TiP2S6 [R3] by r2SCAN+rVV10 => electron effective mass for density of states calculations 8.9 m_e, effective density of states in the conduction band at 300 K 6.7e+20 per cm³, energy difference between the first and second conduction bands 0.08 eV, hole effective mass 1.5 m_e, m_dh* 5.3 m_e, effective DOS N_v (T = 300 K) 3.1e+20 per cm³
AuZnSb2 [Cm] by DFT (r2SCAN) => width of the hyperbolic region 0.00 eV, average interband ε₂ between 800 and 2500 nm 41
diamond (carbon), (Be(C) + N(C)) complex by DFT (r2SCAN) => (1+/0) donor level above the valence band -0.08 eV, (0/1-) acceptor level above the valence band 0.88 eV
Ba4AsTe2I [I4/mmm] by DFT (PBEsol) (remark: doubtful) => static k value 17.8
VCr3Ir12 [P4/mmm] by DFT (r2SCAN) => formation energy per atom -0.32 eV per atom
alpha-magnesium nitride (111) surface by DFT (r2SCAN) => specific surface energy 1.24 J m⁻²
ordered In0.5Al0.25Ga0.25Te [Cm] by DFT (PBEsol) => calculated band gap 0.00 eV
La5Sn2Si [Pbam] by DFT (r2SCAN) (remark: metallic, and in good metals electrons carry most of the heat) => B/G 1.97, longitudinal acoustic velocity 3.68 km/s, shear sound velocity 2.02 km/s, average sound velocity 2.26 km/s, Θ_D 209 K, theoretical minimum κ_L 0.41 W/(m K)
Ti4Ru5Al [P4/mmm] by DFT (r2SCAN) => ratio of absorption cross-section to particle volume for a small sphere suspended in water at wavelengths of 400 to 700 nm 6.5 μm²/μm³, ratio of absorption cross-section to particle volume for a small sphere suspended in water at wavelengths of 700 to 1350 nm 2.6 μm²/μm³
Ca6SeS5 [C2/m], at 300 K by DFT (r2SCAN) => percentage ratio of third-order to harmonic forces under classical thermal sampling 17, four-phonon share of heat-carrying phonon scattering in per cent 10
TaW2Mo3 [I4/mmm] by DFT (r2SCAN) => formation energy per atom -0.11 eV per atom
In5AlAs6 [P3m1] by DFT (PBEsol) => lowest zone-center optical phonon frequency (negative if imaginary) 27.94 cm^-1, lattice thermal conductivity at 300 K, averaged over x, y and z 14.62 W/(m K), lattice thermal conductivity κ_⊥ (normal to c) at 300 K 16.15 W/(m K), isotropic average of the lattice thermal conductivity tensor at 300 K in the absence of isotopic disorder 14.63 W/(m K)
C4H11ClSi [Pna21] by r2SCAN+rVV10 => electron effective mass for density of states calculations 3.6 m_e, effective density of states in the conduction band at 300 K 1.7e+20 per cm³, energy difference between the first and second conduction bands 0.00 eV, hole effective mass 12 m_e, m_dh* 8.7 m_e, effective DOS N_v (T = 300 K) 6.4e+20 per cm³
Co2ZrTi2Ge4 [C2/m] by DFT (r2SCAN) => formation energy per atom -0.52 eV per atom
NaPr(SeO4)2 [P-1], point defect H(i) by hybrid DFT (HSE06) (remark: 4f levels left out) => (1+/1-) transition level above the valence band 3.48 eV, (1+/1-) transition level below the conduction band 2.30 eV
U2(PO4)3 [Cc] by r2SCAN+U => CBM effective mass 4.10 m_e
B1 quicklime by HSEsol => Θ_D 687 K; vs experiment: Debye temperature 671 K (300 K, from elastic constants)
Ag2Al3 [P-1] by DFT (r2SCAN) => V/N 16.4 Å³/atom
SrCoHgGa2 [P4/mmm] by DFT (LDA) => near-Fermi-level density of states (DOS, window half-width ≈ 0.2 eV) 0.562 states/eV per atom
ordered Au2AgZn0.5Cd0.5 [I4/mmm], +3% uniaxial strain along [110] by hybrid DFT (HSE06) => calculated band gap 0.00 eV
KLiPdO2 [C2/m] by TPSS (remark: doubtful) => hole effective mass (harmonic mean over directions) 2.361 m_e
beta-mercuric iodide by r2SCAN+SOC => SOC-induced valence-band spin splitting 2 meV, CB spin splitting 10 meV, CB spin-splitting coefficient α 0.18 eV Å
C5H10Br2O2 [P21/c] by r2SCAN+rVV10 => shear modulus of elasticity 7.0 GPa, elastic modulus 18.0 GPa, lateral contraction ratio ν 0.29, crystal density 2.23 g/cc, incompressibility K 13.5 GPa, A^U 1.4
Sr3Cu2 [R-3] by DFT (r2SCAN) => bulk elastic modulus 22 GPa